Simulation summary

[r2SCAN+rVV10] WTeSe (space group Pnnm): cell volume V (Z = 4) = 279.0 Å³
[EAM (force field)] Ag2 Al15 Co3 Ni1 (space group Cm) (remark: doubtful: it relaxed to a cell whose proportions differ from the given one's by over 8%): unit-cell volume (42 atoms) = 653.9 Å³
[vdW-DF3-opt1] ordered W0.5Mo0.5S2 (space group Cmm2): unit cell volume = 216.1 Å³, number of atoms in the cell = 12
[r2SCAN+rVV10] S3 Se1 Sn4 (space group Cm): cell volume = 399.7 Å³, number of formula units Z = 2
[MACE-MPA-0 (machine-learned potential)] Co3GaAl2 (space group P4/mmm): unit cell volume = 70.21 Å³, number of formula units Z = 1
[r2SCAN] Cl1 Cs1 F6 Te1 (space group R3m): unit cell volume (hexagonal axes, 27 atoms) = 656.1 Å³, volume per atom = 24.30 Å³
[PBE0] In5AlSb6 (space group R3): volume of the unit cell (hexagonal axes, 36 atoms) = 1220 Å³, volume per atom = 33.90 Å³
[PBEsol] In2 N3 Sc1 (space group Cmc21): cell volume = 366.0 Å³, number of formula units Z = 4
[PBEsol] RbScHgBr6 (space group P312): unit cell volume (9 atoms) = 323.5 Å³
[SevenNet-0 (machine-learned potential)] beta-SbO2: unit-cell volume = 327.6 Å³, number of atoms in the cell = 24, volume per atom = 13.65 Å³
[r2SCAN+U] Ag1 F4 Ni1 (space group P21/c): unit-cell volume (12 atoms) = 150.6 Å³, volume per atom = 12.55 Å³
[HSE06] Cu8 Ga1 (space group I4/mmm): volume of the conventional unit cell = 220.9 Å³, number of atoms in the cell = 18, volume per atom = 12.27 Å³